With r2SCAN, we obtain for Zr₃Ti₂NbO in Fd3̄m, cubic a unit cell volume (Z = 16) of 1952 Å³ and a volume per atom of 17.43 Å³.

With r2SCAN, we obtain for NaGdHgF₆ in P3, trigonal a cell volume (Z = 1) of 113.9 Å³.

Calculations on fluorite-type PtSn₂ with PBE yield a unit cell volume of 280.4 Å³ and a number of formula units Z of 4.

Calculations on Na₂Pd₃O₄ in Immm, orthorhombic with PBEsol yield a unit-cell volume (18 atoms) of 218.4 Å³.

Calculations on Cs₂PbVI₆ in P2₁/c, monoclinic with PBE yield a cell volume V (20 atoms) of 884.0 Å³.

With PBE+D3(BJ), we obtain for indium selenide bromide in Pnma, orthorhombic a conventional cell volume of 372.9 Å³, a number of formula units Z of 4 and a volume per atom of 31.08 Å³.

Calculations on hafnium germanate in P4̄m2, tetragonal with PBEsol yield a cell volume (6 atoms) of 62.63 Å³.

Calculations on MnHCO₃ in P2₁/c, monoclinic with r²SCAN+U+rVV10 yield a unit cell volume of 730.8 Å³, a number of atoms in the cell of 72 and a volume per atom of 10.15 Å³.

Calculations on RaSiH₆ in R3̄m, rhombohedral with r2SCAN yield a unit-cell volume (hexagonal axes, Z = 3) of 287.8 Å³.

With HSE06, we obtain for Pb₃Sn₂HgSe₆ in C2/m, monoclinic a cell volume (Z = 2) of 673.6 Å³.

Calculations on Ag₂MnCl₄ in Cmmm, orthorhombic with r²SCAN+U+rVV10 yield a unit cell volume of 323.1 Å³, a number of formula units Z of 2 and a volume per atom of 23.08 Å³.

With HSE06, we obtain for In₅GaP₄Sb₂ in C222, orthorhombic a cell volume V of 660.8 Å³, a number of atoms in the cell of 24 and a volume per atom of 27.53 Å³.

Calculations on Rb₅TaTl₂As₄ in Pnma, orthorhombic with r²SCAN+rVV10 yield a unit cell volume of 1634 Å³, a number of atoms in the cell of 48 and a volume per atom of 34.05 Å³.

Calculations on Cd₂SSe in P3m1, trigonal with PET-MAD-S 1.6 (machine-learned potential) yield a volume of the unit cell of 108.1 Å³ and a number of formula units Z of 1.

With r²SCAN+rVV10, we obtain for HgIn₂Se₃S in R3̄m, rhombohedral a unit cell volume (hexagonal axes) of 1075 Å³ and a number of atoms in the cell of 42.

Calculations on Sr₂Al₉ in R3̄c, rhombohedral with r2SCAN yield a volume of the unit cell (hexagonal axes, Z = 6) of 1444 Å³.

With r2SCAN, we obtain for MgFePdPt in Pmmm a cell volume V of 235.6 Å³ and a number of atoms in the cell of 16.

With PBE, we obtain for BaCaSn2O6 in I-42m a conventional cell volume (20 atoms) of 275.7 Å³.

Calculations on RbCoSe₂ in I4̄m2, tetragonal with SevenNet-0 (machine-learned potential) yield a cell volume (Z = 2) of 214.9 Å³ and a volume per atom of 26.86 Å³.

With r2SCAN, we obtain for ScTiCu in P4/nmm, tetragonal a cell volume (Z = 2) of 104.1 Å³.

Calculations on Hf₃Zr₃GeSi₂ in P6̄2m, hexagonal with r2SCAN yield a unit cell volume (9 atoms) of 176.1 Å³ and a volume per atom of 19.57 Å³.

Calculations on ordered Ba₀.₅Ca₀.₅F₂ in R3̄m, rhombohedral with SevenNet-0 (machine-learned potential) yield a volume of the unit cell (hexagonal axes) of 313.0 Å³ and a number of atoms in the cell of 18.

Calculations on CsAuS in Cmcm, orthorhombic with MACE-MPA-0 (machine-learned potential) (remark: doubtful: it relaxed to a cell whose proportions differ from the given one's by over 8%) yield a unit-cell volume (12 atoms) of 432.7 Å³.

Calculations on K₂Au₂SnS₄ in P1̄, triclinic with PBE0 (remark: it relaxed far from the starting structure) yield a cell volume of 579.4 Å³, a number of atoms in the cell of 18 and a volume per atom of 32.19 Å³.

Calculations on CuMnHfSe₄ in Imma, orthorhombic with r2SCAN yield a unit cell volume of 620.5 Å³ and a number of atoms in the cell of 28.

Calculations on zirconium dioxide in P4₂/nmc, tetragonal with PBEsol yield a cell volume V (Z = 2) of 66.59 Å³ and a volume per atom of 11.10 Å³.

With r2SCAN, we obtain for SnMo₂O₆ in P2₁, monoclinic a unit-cell volume (Z = 4) of 412.9 Å³.

Calculations on Y3MnNi8 in R3m with r2SCAN yield a volume of the unit cell (hexagonal axes, Z = 3) of 521.3 Å³.

With MS2, we obtain for manganese aluminum oxide spinel a unit cell volume of 549.9 Å³, a number of formula units Z of 8 and a volume per atom of 9.820 Å³.

Calculations on silver aluminium sulfide in R3m, rhombohedral with PBEsol yield a unit-cell volume (hexagonal axes) of 215.7 Å³ and a number of formula units Z of 3.

Calculations on ZrZnSb₂ in Amm2, orthorhombic with PET-OMat-S (machine-learned potential) yield a conventional cell volume of 181.6 Å³ and a number of formula units Z of 2.

Calculations on In₆PoO₁₂ in R3̄, rhombohedral with r2SCAN yield a volume of the conventional unit cell (hexagonal axes) of 722.8 Å³ and a number of formula units Z of 3.